Simulation summary

* film of P6₃/mmc Zn (0001) on I4̄2d AgAlTe₂ (101): r²SCAN+rVV10 (remark: this method failed a lab check: work of separation) work of separation W_sep 0.61 J/m^2
* D019 WCo3 in P63/mmc, -1.5% biaxial strain in the (10-10) plane: DFT (PBEsol) DOS within ~0.2 eV of EF 0.810 states/eV per atom, spin polarisation near the Fermi level -1.24 %, maximum site-projected spin moment 0.244 μ_B, E_strained − E_unstrained 9.787 meV per atom, average in-plane stress (tensile positive) -9.350 GPa
* SnGa₂MgN₄ in I4̄2m, tetragonal, electrons as charge carriers: HSE06 with spin–orbit coupling Seebeck coefficient at 600 K and a carrier concentration of 1e+18 cm⁻³ -368 μV K⁻¹, Seebeck coefficient at 600 K and a carrier concentration of 1e+19 cm⁻³ -182 μV K⁻¹, Seebeck coefficient at 600 K and a carrier concentration of 1e+20 cm⁻³ -57 μV K⁻¹
* dihafnium silicide in I4/mcm, tetragonal: DFT (r2SCAN) directionally averaged linear thermal expansion coefficient αL at 1000 K 7.6 ×10⁻⁶ K⁻¹, directionally averaged linear thermal expansion coefficient αL at 1300 K 7.7 ×10⁻⁶ K⁻¹
* Zr2RuSi3 in P63/mmc: hybrid DFT (HSE06) calculated band gap Eg 0.0 eV
* Y4Rh9Ge5 in R-3m, (10-11) surface, ending in half a plane of Y over Rh, Y and Rh and, on the other side, ending in half a plane of Y over Rh, Y and Ge: DFT (r2SCAN) average surface energy 1.80 J/m^2, average of the principal surface stresses (mean of both faces, tension positive) 1.3 N/m
* Ta₃K₃Si₂O₁₃ in P6̄2m, hexagonal: DFT (r2SCAN) calculated lowest direct bandgap including spin-orbit interaction 3.55 eV
* GaZn₇Cu₅ in Imm2, orthorhombic: DFT (r2SCAN) interband ε2 at 0.5 eV 98, interband ε2 at 0.75 eV 102, interband ε2 at 1 eV 95, interband ε2 at 1.25 eV 67, interband ε2 at 1.5 eV 48, interband ε2 at 2 eV 25
* Ga₂Cd in I4₁/amd, tetragonal: DFT (r2SCAN) DOS within ~0.4 eV of EF 0.375 states/eV per atom, highest zone-center phonon frequency of the computed cell 225.3 cm^-1
* Pd₄ZrW₂Ge₂Si₂ in Immm, orthorhombic: DFT (r2SCAN) formation enthalpy -0.3 eV per atom
* 6H-WCr₂Ba₃O₉ in P6₃/mmc, hexagonal: r²SCAN+U root-mean-square displacement of oxygen along the c axis at 298 K 0.077 Å, rms vibrational amplitude of oxygen in a direction perpendicular to c at 298 K 0.078 Å
* La₃ONSe₂ in C2/m, monoclinic, at 600 K: DFT (r2SCAN) median mean free path of heat carriers 9.1 nm, median group velocity of heat-carrying phonons 2.1 km/s, median lifetime of heat-carrying phonons 4.3 ps
* chalcopyrite CdGeP2 in I-42d: DFT (r2SCAN) crystal cohesive energy 3.10 eV per atom
* Al₂ZnPt₂NiZr₃ in Amm2, orthorhombic: DFT (r2SCAN) mean Zr Bader volume 13.7 Å³, mean Ni Bader volume 22.2 Å³, mean Pt Bader volume 27.6 Å³, mean Zn Bader volume 15.4 Å³, mean Al Bader volume 9.6 Å³
* Fe₅Si₃ in Pbam, orthorhombic: DFT (r2SCAN) total magnetic moment per atom 0.0 μB per atom; vs experiment: Fe5Si3 (D8_8 (Mn5Si3 type), P63/mcm): saturation moment per atom = 0.606 μB (0 K)
* Zn₁₁IrLa in C2/m, monoclinic: DFT (r2SCAN) bulk modulus B 99 GPa
* Co₄Rh in I4/mmm, tetragonal, (1 1 0) surface plane, 5.4 Å film: MACE-MPA-0 (machine-learned potential) surface energy per unit area 2.4 J/m^2
* Pb₃Ca₂BaS₆ in C2/m, monoclinic: DFT (r2SCAN) static dielectric constant ε0 34
* AuLa₅S₈ in I4̄, tetragonal: DFT (r2SCAN) D_calc 5.720 g/cc, avg. NN distance rNN 2.843 Å, cell parameter a 8.676 Å, unit-cell edge length c 8.854 Å, average Au-site bond length (4 nearest neighbors) 2.801 Å
* Pnma LaInO3(001) on Pm-3m SrZrO3(110): r²SCAN+rVV10 with HSE06 band edges VBM of LaInO₃ relative to SrZrO₃ 0.395 eV, CBM of LaInO₃ relative to SrZrO₃ -0.104 eV
* SnAlCuS₄ in I4̄, tetragonal, on the lattice of CuAlSnSe4: DFT (PBEsol) (remark: without LO-TO splitting) top zone-centre optical mode 374 cm^-1
* TlCsSe in C2/m, monoclinic: TPSSh calculated band gap Eg 1.9 eV
* TiHgCu₂Se₄ in P4̄2m, tetragonal, (1 0 0) surface plane: DFT (r2SCAN) surface energy per unit area 0.4 J/m^2
* NbKS₂ in P6₃/mmc, hexagonal, free holes: r²SCAN with spin–orbit coupling (remark: The undoped crystal's own electrons and holes change the coefficient by 10 μV/K or more up to 10¹⁸ per cm³ at 900 K, and the second set's often at heavier doping and lower temperature too. Those values hang on the gap, and on giving electrons and holes the same relaxation time. r2SCAN usually makes a gap too narrow. HSE06 gives these bands a gap of 1.29 eV) Seebeck coefficient at 300 K and a carrier concentration of 1e+18 cm⁻³ 413 μV K⁻¹, Seebeck coefficient at 300 K and a carrier concentration of 1e+19 cm⁻³ 221 μV K⁻¹, Seebeck coefficient at 300 K and a carrier concentration of 1e+21 cm⁻³ 48 μV K⁻¹
* Ti₃TeSe in Cmcm, orthorhombic: rVV10 formation enthalpy -0.7 eV per atom
* GaCa₃P₃ in Cmce, orthorhombic: DFT (r2SCAN) square root of the a-axis mean-square displacement of P at 298 K 0.094 Å, b-axis RMS displacement of P at 298 K 0.102 Å, root-mean-square displacement of phosphorus along the c axis at 298 K 0.093 Å
* AuCuCa₃ in C2/m, monoclinic: DFT (r2SCAN) single-crystal elastic constant C44 19.4 GPa, single-crystal elastic constant C55 11.3 GPa, single-crystal elastic constant C66 10.2 GPa, single-crystal elastic constant C15 -5.2 GPa, single-crystal elastic constant C25 -3.7 GPa, single-crystal elastic constant C35 -2.3 GPa
* Th₂Ag₂N₂TeSe in P4mm, tetragonal: hybrid DFT (HSE06) calculated smallest direct band-gap energy Eg,dir 1.61 eV
* zircon-type yttrium orthoarsenate, interstitial As: r²SCAN with HSE06 band edges E_ZPL (electron capture, initial charge +2) 3.42 eV, relaxation energy E_rel (electron capture, initial charge +2) 0.68 eV, mean energy of the phonons coupled to electron capture by a center of charge +2 116 meV, classical electron capture barrier ΔEb (initial charge +2) 2.77 eV, Eem (radiative e⁻ capture, initial charge +2) 2.74 eV, free-to-bound emission linewidth at 300 K (electron capture in charge state +2) 0.67 eV
* MgZn4Te5 in P3m1: r²SCAN+rVV10 hull distance 17 meV per atom, E_coh 2.72 eV per atom, D_calc 5.27 g/cc, formation energy with SOC -0.606 eV per atom
* Pu₂PbCl₈ in C2/m, monoclinic: r²SCAN+rVV10 conduction-band density-of-states effective mass 21 m0, conduction band effective density of states Nc at 300 K 2.4e+21 per cm³, separation between the lowest conduction band and the next one of the same spin 0.03 eV, hole DOS mass mdh 23 m0, effective DOS Nv (T = 300 K) 2.7e+21 per cm³, VB1–VB2 splitting in the spin channel of the VBM 0.04 eV
* Sc3AlO6 in R-3, pair: Al Sc: a learned potential, in random cells that it relaxed and DFT didn't E_ord (MLIP energies, cells relaxed with the MLIP and not DFT) 94 meV per atom